{"formula": "cubic gallium(III) phosphide", "case": "complex formed by substitutional Te on the P site and substitutional S on the P site", "xc": "r²SCAN", "metastable charge-state transition level (+/2+) referenced to the VBM [eV]": 1.58}
{"formula": "α-quartz germanium oxide", "case": "complex formed by substitutional Y on the Ge site and substitutional Al on the Ge site", "xc": "HSE", "remark": "Al_Ge–Y_Ge can rearrange into a lower defect", "metastable charge-state transition level (0/+) referenced to the VBM [eV]": 0.10, "metastable charge-state transition level (0/+) under the CBM [eV]": 5.37}
{"formula": "sapphire (aluminium oxide)", "case": "complex formed by the Cu interstitial and substitutional Ca on the Al site", "xc": "HSE", "metastable charge-state transition level (-/0) referenced to the VBM [eV]": 7.84, "metastable charge-state transition level (-/0) under the CBM [eV]": 0.26}
{"formula": "β-silicon nitride", "case": "complex formed by the O interstitial and substitutional P on the Si site", "xc": "HSE", "remark": "the host may rearrange around P_Si–O_i(-3)", "metastable charge-state transition level (3-/2-) referenced to the VBM [eV]": 3.75, "metastable charge-state transition level (3-/2-) under the CBM [eV]": 2.02}
{"formula": "m-hafnium dioxide", "case": "substitutional Mg on the Hf site", "xc": "PBE0", "metastable charge-state transition level (-/0) referenced to the VBM [eV]": 1.99, "metastable charge-state transition level (2-/-) referenced to the VBM [eV]": 1.42}
{"formula": "IGZO", "sg": "P2/m, #10", "case": "complex formed by substitutional N on the O site and substitutional Mg on the Zn site, long-range-ordered alloy", "xc": "HSE", "remark": "Mg_Zn–N_O(+4) has rearranged away from the named sites; Mg_Zn–N_O(+4) may not be converged", "metastable charge-state transition level (3+/4+) referenced to the VBM [eV]": 1.14, "metastable charge-state transition level (3+/4+) under the CBM [eV]": 1.84}
{"formula": "ordered Hf0.5Zr0.5O2", "sg": "Pc, #7", "case": "complex formed by the H interstitial and substitutional Al on the Hf site, long-range-ordered alloy", "xc": "r²SCAN", "metastable charge-state transition level (-/0) referenced to the VBM [eV]": 4.60, "metastable charge-state transition level (2-/-) referenced to the VBM [eV]": 2.55}
{"formula": "baddeleyite (zirconium oxide)", "case": "complex formed by substitutional Ta on the Zr site and substitutional C on the O site", "xc": "HSE", "metastable charge-state transition level (2+/3+) referenced to the VBM [eV]": 2.61, "metastable charge-state transition level (2+/3+) under the CBM [eV]": 2.59, "metastable charge-state transition level (+/2+) referenced to the VBM [eV]": 2.71, "metastable charge-state transition level (+/2+) under the CBM [eV]": 2.50, "metastable charge-state transition level (0/+) referenced to the VBM [eV]": 2.81, "metastable charge-state transition level (0/+) under the CBM [eV]": 2.40}
{"formula": "diamond cubic silicon", "sg": "Fd-3m, #227", "case": "complex formed by the O interstitial and a substitutional Al dopant", "xc": "r²SCAN", "metastable charge-state transition level (0/+) referenced to the VBM [eV]": -0.15, "metastable charge-state transition level (-/0) referenced to the VBM [eV]": 0.12}
{"formula": "cubic yttrium(III) oxide", "sg": "Ia-3, #206", "case": "complex formed by the H interstitial and an Y vacancy defect", "xc": "r²SCAN", "remark": "the host may rearrange around v_Y–H_i(+1)", "metastable charge-state transition level (0/+) referenced to the VBM [eV]": 0.85}
{"formula": "zinc-blende GaAs", "sg": "F-43m", "case": "Mg on Ga's site next to interstitial H", "xc": "r²SCAN", "metastable charge-state transition level (2-/-) referenced to the VBM [eV]": 0.49}